Computed values

C15H13ClN4O2 (P-1)
functional: HSE06 hybrid DFT
computed lowest direct bandgap: 3.38 eV
computed Eg (with SOC): 3.38 eV

Rb4Ag3NpBr12 (Im-3m)
functional: r2SCAN+U
average atomic basin volume of rubidium from Bader analysis: 32.6 Å^3
average atomic basin volume of silver from Bader analysis: 18.7 Å^3
average atomic basin volume of neptunium from Bader analysis: 19.0 Å^3
average atomic basin volume of bromine from Bader analysis: 39.5 Å^3

Cs3NdDy2Te6 (C2/m)
functional: HSE06 hybrid DFT
remark: 4f levels left out
computed band-gap energy: 1.88 eV

HfTaFeCoAs2(031) (Pmn21), spin-paired calculation
functional: r2SCAN meta-GGA
remark: may be polar
surface energy per unit area: 2.20 J/m^2

Na2Ga2GeS6 (Fdd2)
functional: r2SCAN meta-GGA
powder d_eff: 3.63 pm/V
largest second-harmonic generation d coefficient for all-parallel polarisations: 5.96 pm/V
nonlinear optical Miller delta δM: 0.104 pm/V

Fe2AgGe (P-1)
functional: r2SCAN meta-GGA
volume: 14.3 Å³ per atom

Sc6CoTe2 (P-62m)
functional: r2SCAN meta-GGA
magnitude of the Co spin magnetic moment with spin-orbit coupling: 1.11 μB

VSnS2Se2 (P-3m1), Cr substituting for V, 1 in 4
functional: HSE06 hybrid DFT
DOS within ~0.4 eV of EF: 0.171 states/eV per atom
spin polarization ratio near the Fermi energy: 61.26 %
total spin moment per cell: 5.372 μB
highest spin magnetic moment among all atomic sites: 3.082 μB

C12H13ClN2OS (P-1)
functional: r2SCAN+rVV10
electron effective mass: 14.00 m_e

VRu4Ge3 (I4/mmm)
functional: r2SCAN meta-GGA
volume: 13.6 Å³ per atom

InRh(BO3)2 (R-3)
functional: r2SCAN meta-GGA
volume: 9.8 Å³ per atom

Ti5NbC2As2 (Amm2)
functional: r2SCAN meta-GGA
volume: 13.9 Å³ per atom

tetragonal Zr3GeO8(101) on trigonal Si3N4(10-10)
functional: r2SCAN+rVV10
interface separation energy: 2.62 J/m^2
d_min (film–substrate): 1.57 angstrom
dipole potential step across the interface: 0.21 eV

CrB-type scandium monosilicide, calculated at 300 K
functional: r2SCAN meta-GGA
remark: metallic, and in good metals electrons carry most of the heat; the lattice part leaves out scattering by electrons, so may be too high
κe (Wiedemann–Franz, 300 K): 41 W/m·K
κL: 29 W/m·K
lattice thermal conductivity without isotope scattering: 30 W/m·K
κL at 100 nm grain size: 18 W/m·K
lattice thermal diffusivity (D_lat): 15 mm²/s
constant-volume volumetric heat capacity ρc_v: 2.01 MJ/(m³ K)
anharmonic phonon linewidth as a percentage of phonon frequency (weighted by heat capacity): 0.42

P21/m HfTe3(001) on C2/m As2Te3(201)
functional: r2SCAN+rVV10
remark: this method failed a lab check: work of separation
interface separation energy: 0.240 J/m^2

CsLiUF8 (I-4)
functional: r2SCAN meta-GGA
conduction-band density-of-states effective mass: 29 m_e
conduction band effective density of states Nc at 300 K: 3.9e+21 per cm³
energy difference between the first and second conduction bands: 0.07 eV
hole effective mass mp*: 13 m_e
valence-band density-of-states effective mass: 13 m_e
300 K effective density of valence-band states NV: 1.2e+21 per cm³

CsAgC2 (P42/mmc)
functional: r2SCAN meta-GGA
volume: 30.3 Å³ per atom

NiPt3O6 (Cmmm)
functional: r2SCAN+U
shear modulus of elasticity: 75.0 GPa
elastic modulus: 202 GPa
Poisson's ratio: 0.35
crystal density: 11 g/cm³
bulk modulus under hydrostatic loading: 222 GPa
universal anisotropy index A^U: 1.3

La2ScSnC (P4/mmm)
functional: r2SCAN meta-GGA
bulk elastic modulus: 74 GPa

RaAc2PdO5 (P4/mbm)
functional: HSE06 hybrid DFT
computed band-gap energy: 4.24 eV

Cd2GeAs4 (Pnma)
functional: r2SCAN+SOC
E_f: -0.15 eV/atom

Ca2La3Sb3O14 (R-3m), calculated at 300 K
functional: r2SCAN meta-GGA
a-axis phonon thermal conductivity κph: 3.1 W/m·K
lattice thermal conductivity along the b axis: 3.1 W/m·K
κph ∥ c: 3.0 W/m·K

HfSn3SSe7 (P3m1), biaxial ε∥ = -2.4%, (0001) plane
functional: r2SCAN+D3(BJ)
out-of-plane strain normal to (0001): 1.583 %

Sn2C7Si (Cm)
functional: DFT (PBEsol)
E_f: 0.90 eV/atom

Mg2Pd6Au (P42/mnm)
functional: r2SCAN meta-GGA
bare plasma frequency ωpl: 3.57 eV
root-mean-square Fermi velocity: 4.08 ×10⁵ m/s
λ × ρ0: 20.2 ×10⁻¹⁶ Ω m²
lowest plasma frequency ωp: 2.61 eV
highest plasma frequency ωp in any direction: 3.97 eV
electrical resistivity times electron mean free path (ρ·λ) for transport along the best axis: 17.3 ×10⁻¹⁶ Ω m²

hexagonal perovskite Ba5Ta4O15, manganese at the tantalum position (3-fold site), 1 in every 4 substituted
functional: r2SCAN meta-GGA
a-axis length: 5.754 angstrom
c: 11.73 angstrom
mean dopant-site bond length (CN = 3): 1.709 angstrom
ΔV/V (per-atom volumes): -2.532 %

Sr2RhTaO6 (I4/m), oxygen-site vacancy, 8h site at (0.22, 0.29, 0)
functional: r2SCAN with HSE06 band edges
remark: further charges may be stable
zero-phonon line for electron capture in charge state +1: 1.64 eV
Franck–Condon relaxation energy on electron trapping by the +1 charge state: 0.76 eV
⟨ħω⟩ (e⁻ capture, initial q = +1): 49 meV
Huang–Rhys factor S (lower bound, electron capture, q = +1): 15.3
classical CC-diagram barrier to nonradiative electron trapping by a defect of charge +1: 0.26 eV
vertical emission energy for radiative electron capture by the +1 state: 0.88 eV

SmMn4Co8 (I4/mmm)
functional: r2SCAN meta-GGA
shear modulus of elasticity: 62.4 GPa
elastic modulus: 161 GPa
Poisson's ratio: 0.29
crystal density: 8.11 g/cm³
bulk modulus under hydrostatic loading: 126 GPa
universal anisotropy index A^U: 0.25

Si2(CN2)N2 (Aea2), interstitial W
functional: HSE06 hybrid DFT
trap level Et − Ev (3+/2+): 0.38 eV
trap depth Ec − Et (3+/2+): 5.41 eV
trap level Et − Ev (2+/+): 1.01 eV
trap depth Ec − Et (2+/+): 4.78 eV
trap level Et − Ev (+/0): 1.93 eV
trap depth Ec − Et (+/0): 3.86 eV

C2N4O4Te3 (C2/c), +3% uniaxial strain along [100], other dimensions held
functional: rVV10
remark: doubtful: the cell isn't fully relaxed
E_strained − E_unstrained: 1.795 meV atom⁻¹
uniaxial tensile stress (negative in compression): 1.089 GPa

K2MgCdSb2 (P-4m2)
functional: r2SCAN+rVV10
antimony 5p occupation number per atom: 4.8
Sb 5p-band center vs. VBM (occupied states): -1.73 eV

PbRu2O6 (P-31m)
functional: PBEsol+U+SOC
computed band-gap energy: 0.00 eV